First-principles data

Ag4SbSe5 (I4/m) was studied in r2SCAN, where its net magnetic moment equals 0.00 μB per formula unit. Within r²SCAN+U, MnAuF5 (C2/c, monoclinic) is found to have a net magnetic moment of 0.00 μB per formula unit. PbCr2TeO8 (Cmmm, orthorhombic) was studied in r²SCAN+U, where its net magnetic moment equals 0.00 μB per formula unit. Within r²SCAN+rVV10, RbCo2TeO6 (C2, monoclinic) is found to have a net magnetic moment of 0.00 μB per formula unit. Within r2SCAN, VFe (Imma, orthorhombic) (remark: doubtful; another spin order may be lower) is found to have a net magnetic moment of 1.13 μB per formula unit. Within PBE, YCoSn (Pnma, orthorhombic) is found to have a net magnetic moment of 0.00 μB per formula unit. Mn6Sn2C (Fm-3m, cubic) was studied in r2SCAN, where its net magnetic moment equals 0.00 μB per formula unit. Within PBE+U, NaV2TiF11 (C2/m, monoclinic) is found to have a net magnetic moment of 0.00 μB per formula unit. Within LDA, MnFe2Ga (Immm, orthorhombic) is found to have a net magnetic moment of 4.34 μB per formula unit. Within HSE06, Zn2B2O5 (C2) is found to have a net magnetic moment of 0.00 μB per formula unit. Within rev-vdW-DF2, SiSe (Cmc21) is found to have a net magnetic moment of 0.00 μB per formula unit. LaMg4Ni (Pmma, orthorhombic) was studied in r2SCAN, where its net magnetic moment equals 0.00 μB per formula unit. Within r²SCAN+rVV10, InSnNb2S4 (P-3m1) is found to have a net magnetic moment of 0.00 μB per formula unit. Rb16K7TlRh8Cl48 (P-3m1, trigonal) was studied in HSEsol, where its net magnetic moment equals 0.00 μB per formula unit. Gd2ScInO (P4/mmm, tetragonal) was studied in WC (remark: not the ground state), where its net magnetic moment equals 14.21 μB per formula unit. Within r2SCAN, CsPbSF (Pmn2_1, orthorhombic) is found to have a net magnetic moment of 0.00 μB per formula unit. YTiO3Cl (C2/m, monoclinic) was studied in r2SCAN, where its net magnetic moment equals 0.00 μB per formula unit. Ba24MgZr5O36 (P-1, triclinic) was studied in r²SCAN0 (remark: the magnetic order is undecided), where its net magnetic moment equals 2.00 μB per formula unit. Li3MgCd2P3 (Imm2) was studied in PBEsol, where its net magnetic moment equals 0.00 μB per formula unit. SnVF6 (R-3) was studied in r²SCAN+U, where its net magnetic moment equals 0.00 μB per formula unit. EuAuZn2Ge (I4mm, tetragonal) was studied in r2SCAN (remark: another spin order may be lower), where its net magnetic moment equals 6.89 μB per formula unit. Within r2SCAN, Fr2MoOCl5 (I4mm, tetragonal) (remark: other calculations of this phase find no net moment) is found to have a net magnetic moment of 1.00 μB per formula unit. Ba2RuCoO6 (Fm-3m) was studied in PBEsol (remark: another spin order may be lower), where its net magnetic moment equals 5.30 μB per formula unit. Within r²SCAN+rVV10, NaRu(OH)6 (R-3, rhombohedral) is found to have a net magnetic moment of 0.00 μB per formula unit.